DFT results

[r2SCAN] orthorhombic ScFe₅Al₇ in Imm2 (remark: metallic, and in good metals electrons carry most of the heat): bulk over shear modulus = 1.46, longitudinal sound speed = 7.25 km/s, transverse sound speed = 4.33 km/s, mean sound speed = 4.79 km/s, Debye temperature = 591 K, minimum lattice thermal conductivity = 1.5 W/(m K)
[LDA] tetragonal In₂SnTe in I4̄2d (remark: without LO-TO splitting): top optical phonon = 199 cm⁻¹
[r²SCAN+rVV10] orthorhombic RbAu₂As in Cmcm: mean electron mass = 0.21 electron masses
[r²SCAN+rVV10] monoclinic Rb₃La₂PaSe₆ in C2/m: largest spin moment within a sphere = 1.30 μB
[r²SCAN+D3(BJ)] monoclinic Cu₂Sb₂S₅ in C2/m, free-standing 2D crystal, layer count 2: cleavage energy = 0.38 J/m²
[r2SCAN] orthorhombic K₃NbO₃(O₂) in Pnma, (0 1 1) face: surface ionization energy = 5.17 eV
[r2SCAN] monoclinic PtSc₆Se₅ in C2/m: computed band gap with spin-orbit coupling = 0.00 eV
[r²SCAN+rVV10 with HSE06 band edges] P21/c LaVO4(001) on Pnnm OsSb2(010): valence offset (film less substrate) = -3.22 eV, conduction offset (film less substrate) = 1.02 eV